orthorhombic CaPdSi (space group Imm2) | r2SCAN meta-GGA | density of states at the Fermi level: 0.38 per eV per atom
tetragonal BiTeTh (space group P4/nmm) | r2SCAN+rVV10 | density of states at the Fermi level: 0.48 per eV per atom
monoclinic Ga3MgZn (space group P21/m) | r2SCAN meta-GGA | density of states at the Fermi level: 0.35 per eV per atom
EuNpO4(OH)·H2O (space group P-1) | r2SCAN meta-GGA | density of states at the Fermi level: 0.54 per eV per atom
tetragonal Cu4NiZn4 (space group I4/mmm) | r2SCAN meta-GGA | density of states at the Fermi level: 0.34 per eV per atom
tetragonal AuBa4In3 (space group P4/mmm) | r2SCAN meta-GGA | density of states at the Fermi level: 0.66 per eV per atom
TiCu2Al3 (space group Cmmm) | r2SCAN meta-GGA | density of states at the Fermi level: 0.48 per eV per atom
CrZn5 (space group Cmmm) | r2SCAN meta-GGA | density of states at the Fermi level: 0.32 per eV per atom
orthorhombic Au3Zn13 (space group Amm2) | r2SCAN meta-GGA | density of states at the Fermi level: 0.32 per eV per atom
hexagonal CSiV2 (space group P63/mmc) | r2SCAN meta-GGA | density of states at the Fermi level: 0.48 per eV per atom
Ti2MnRh9 (space group P4/mmm) | r2SCAN meta-GGA | density of states at the Fermi level: 0.89 per eV per atom
Ca2GaGe (space group Amm2) | r2SCAN meta-GGA | density of states at the Fermi level: 0.26 per eV per atom
hexagonal AuMgZn (space group P63/mmc) | r2SCAN meta-GGA | density of states at the Fermi level: 0.26 per eV per atom
monoclinic Bi4HfZr (space group P2/m) | r2SCAN+rVV10 | density of states at the Fermi level: 0.36 per eV per atom
tetragonal CuNpOP (space group P4/nmm) | r2SCAN meta-GGA | density of states at the Fermi level: 0.066 per eV per atom
orthorhombic CoIn4Mg (space group Pmma) | r2SCAN meta-GGA | density of states at the Fermi level: 0.34 per eV per atom
La3ZnGe3 (space group Imm2) | r2SCAN meta-GGA | density of states at the Fermi level: 0.44 per eV per atom
hexagonal S8V4W (space group P63/mmc) | r2SCAN meta-GGA | density of states at the Fermi level: 0.070 per eV per atom
Sc2Rh3Sn (space group P-3m1) | r2SCAN meta-GGA | density of states at the Fermi level: 0.72 per eV per atom
Ca3Y3ScSe8 (space group R-3m) | r2SCAN+rVV10 | density of states at the Fermi level: 0.27 per eV per atom
MgAuZn2 (space group I-4m2) | r2SCAN meta-GGA | density of states at the Fermi level: 0.22 per eV per atom
tetragonal ScZn5Zr2 (space group I4/mmm) | r2SCAN meta-GGA | density of states at the Fermi level: 0.46 per eV per atom
Fe8Co2Ge (space group C2/m) | r2SCAN meta-GGA | density of states at the Fermi level: 0.49 per eV per atom
ZnMn2Se4 (space group Fd-3m) | r2SCAN meta-GGA | density of states at the Fermi level: 0.39 per eV per atom